Compound & Space group & Theory & Result \\
\hline
lanthanum trihydride (LaH$_{3}$) & P6$_{3}$/mmc & hybrid DFT (HSE06) & unit cell volume 97.82 Å³; number of atoms in the cell 8 \\
thorium sesquisulfide (Th$_{2}$S$_{3}$) & Pnma & optB88-vdW & volume of the unit cell (20 atoms) 469.6 Å³ \\
ZrNF & P21/c & hybrid DFT (HSE06) & cell volume V (12 atoms) 151.3 Å³ \\
CoPb2I6 & C2/m & r2SCAN+rVV10 & volume of the unit cell (18 atoms) 706.2 Å³ \\
Zn3STe2 & I4/mmm & DFT (PBEsol) & unit-cell volume 252.5 Å³; number of formula units Z 2 \\
Tl3Ce2ScS6 & C2/m & r2SCAN+rVV10 & unit cell volume 632.2 Å³; number of formula units Z 2 \\
rock-salt InAs & Fm-3m & MS2 & volume of the unit cell (8 atoms) 180.3 Å³ \\
PtAu$_{3}$ & R-3m & PET-OMat-S (machine-learned potential) & volume of the conventional unit cell (hexagonal axes) 206.9 Å³; number of atoms in the cell 12 \\
Sn$_{3}$SbTe$_{2}$ & P-3m1 & r2SCAN+rVV10 & unit-cell volume (Z = 1) 182.1 Å³ \\
Mg$_{2}$Cd$_{2}$ZnSe$_{5}$ & Imm2 & DFT (PBEsol) & volume of the conventional unit cell 523.2 Å³; number of atoms in the cell 20; volume per atom 26.16 Å³ \\
SrPbO$_{2}$ & C2/c & DFT (r2SCAN) & unit-cell volume 284.8 Å³; number of atoms in the cell 16 \\
Na$_{2}$MgMn$_{3}$O$_{8}$ & R-3m & PET-OMat-S (machine-learned potential) & unit-cell volume (hexagonal axes) 479.0 Å³; number of formula units Z 3 \\